| Compound | Symmetry | Method | Result |
|---|---|---|---|
| VW2Mo | Fm-3m | r2SCAN meta-GGA | formation energy relative to the convex hull 17 meV/atom; cohesive energy (E_coh) 6.64 eV/atom; D(EF) 0.42 per eV per atom; Sommerfeld parameter γ from the bare DOS at EF 3.92 mJ/(mol K²); ρ 14.13 g/cm^3; E_form (SOC) -0.075 eV/atom |
| K2BaV3F12 | C2/m | r²SCAN+U | formation energy relative to the convex hull 33 meV/atom; D(EF) 0.18 per eV per atom; Sommerfeld parameter γ from the bare DOS at EF 7.6 mJ/(mol K²); ρ 3.41 g/cm^3 |
| La4Zn3Si | P4/mmm | r2SCAN meta-GGA | formation energy relative to the convex hull 78 meV/atom; cohesive energy (E_coh) 3.49 eV/atom; D(EF) 0.95 per eV per atom; Sommerfeld parameter γ from the bare DOS at EF 17.92 mJ/(mol K²); ρ 6.13 g/cm^3 |
| CuGeAs2 | I-42d | r2SCAN meta-GGA | formation energy relative to the convex hull 33 meV/atom; cohesive energy (E_coh) 3.40 eV/atom; D(EF) 0.52 per eV per atom; Sommerfeld parameter γ from the bare DOS at EF 4.84 mJ/(mol K²); ρ 5.59 g/cm^3 |
| Y4Pd3Sn | Pmm2 | r2SCAN meta-GGA | formation energy relative to the convex hull 47 meV/atom; cohesive energy (E_coh) 4.88 eV/atom; D(EF) 0.75 per eV per atom; Sommerfeld parameter γ from the bare DOS at EF 14.24 mJ/(mol K²); ρ 6.94 g/cm^3; E_form (SOC) -0.872 eV/atom |
| CuCo2Cr6Se12 | C2/m | r2SCAN meta-GGA | formation energy relative to the convex hull 50 meV/atom; cohesive energy (E_coh) 3.74 eV/atom; D(EF) 0.23 per eV per atom; Sommerfeld parameter γ from the bare DOS at EF 11.1 mJ/(mol K²); ρ 5.97 g/cm^3 |
| La6BiP2Te3 | C2/m | r²SCAN+rVV10 | formation energy relative to the convex hull 18 meV/atom; cohesive energy (E_coh) 5.33 eV/atom; D(EF) 0.38 per eV per atom; Sommerfeld parameter γ from the bare DOS at EF 10.7 mJ/(mol K²); ρ 6.42 g/cm^3; E_form (SOC) -1.786 eV/atom |
| Hf4PSe5 | C2/m | r2SCAN meta-GGA | formation energy relative to the convex hull 36 meV/atom; cohesive energy (E_coh) 5.62 eV/atom; D(EF) 0.28 per eV per atom; Sommerfeld parameter γ from the bare DOS at EF 6.7 mJ/(mol K²); ρ 8.42 g/cm^3; E_form (SOC) -1.469 eV/atom |